Computed values

| crystal | space group | method | magnetic moment [μB/formula unit] |
|---|---|---|---|
| Li4Hf2O5 | P1 | DFT-r2SCAN | 0.00 |